First-principles data

ZrWS4 [Cm] was studied in r²SCAN+D3(BJ), where its cell volume V (Z = 2) equals 238.1 Å³ and its volume per atom equals 19.85 Å³.

NiSi [Pmmn] was studied in MACE-MPA-0 (machine-learned potential) (remark: doubtful: it relaxed to a cell whose proportions differ from the given one's by over 8%), where its cell volume V (4 atoms) equals 46.13 Å³ and its volume per atom equals 11.53 Å³.

Within DFT (r2SCAN), In2MoO3 [P2_1/c] is found to have a cell volume V of 787.2 Å³ and a number of formula units Z of 8.

SnWS2Se2 [P-6m2] was studied in r²SCAN+rVV10, where its cell volume V (Z = 1) equals 127.5 Å³.

Na2LiMnH6 [P-3m1] was studied in MS-B86bl, where its cell volume V equals 117.2 Å³, its number of atoms in the cell equals 10 and its volume per atom equals 11.72 Å³.

Within PET-MAD-S 1.6 (machine-learned potential), HfPd8Al2 [Immm] is found to have a cell volume V (22 atoms) of 339.1 Å³.

Within hybrid DFT (HSE06), Hg3MgSe2Te2 [R3m] is found to have a cell volume V (hexagonal axes) of 760.3 Å³ and a number of atoms in the cell of 24.

Within r²SCAN+rVV10, YAu3S3 [Fddd] is found to have a cell volume V (112 atoms) of 2501 Å³ and a volume per atom of 22.33 Å³.

Sr2AgAl7 [P-4m2] was studied in DFT (r2SCAN), where its cell volume V equals 220.1 Å³ and its number of formula units Z equals 1.

Within DFT-PBEsol, VAlB [Cmcm] is found to have a cell volume V (12 atoms) of 129.2 Å³.

Within r²SCAN+rVV10, SmCuO2 [R-3m] is found to have a cell volume V (hexagonal axes) of 196.6 Å³ and a number of atoms in the cell of 12.

Within r²SCAN+rVV10, RbAsF6 [R-3] is found to have a cell volume V (hexagonal axes) of 343.2 Å³ and a number of formula units Z of 3.

Within rev-vdW-DF2, Zr2WTiTe8 [C2/m] is found to have a cell volume V of 657.6 Å³, a number of formula units Z of 2 and a volume per atom of 27.40 Å³.

Ga5As2Sb3 [R3m] was studied in DFT (LDA), where its cell volume V (hexagonal axes) equals 767.3 Å³, its number of formula units Z equals 3 and its volume per atom equals 25.58 Å³.

Within DFT (r2SCAN), MgWRu8 [Amm2] is found to have a cell volume V (20 atoms) of 279.2 Å³.

Within hybrid DFT (HSE06), alpha-CsCl [Pm-3m] is found to have a cell volume V (Z = 1) of 72.88 Å³.

Ru5Ir3 [Pmm2] was studied in DFT (r2SCAN), where its cell volume V (8 atoms) equals 110.1 Å³.

Cs3NdTm2Se6 [C2/m] was studied in r²SCAN+rVV10, where its cell volume V (24 atoms) equals 768.0 Å³ and its volume per atom equals 32.00 Å³.

Mg3S2 [R32] was studied in DFT (LDA), where its cell volume V (hexagonal axes) equals 311.2 Å³ and its number of atoms in the cell equals 15.

HfSe2S [P2_1/m] was studied in DFT (r2SCAN), where its cell volume V (Z = 2) equals 184.9 Å³.

Within DFT (r2SCAN), Sr2Te3 [P-1] is found to have a cell volume V (5 atoms) of 190.2 Å³ and a volume per atom of 38.05 Å³.

C3H3BrN2O3 [P2_1/m] was studied in HSE06+D3, where its cell volume V equals 294.2 Å³, its number of formula units Z equals 2 and its volume per atom equals 12.26 Å³.

BaMgAg2In2 [P-3m1] was studied in DFT (r2SCAN), where its cell volume V (Z = 1) equals 159.8 Å³ and its volume per atom equals 26.63 Å³.

Within r²SCAN+rVV10, C2H6ClCuSe [P2_1/c] is found to have a cell volume V of 510.0 Å³, a number of formula units Z of 4 and a volume per atom of 11.59 Å³.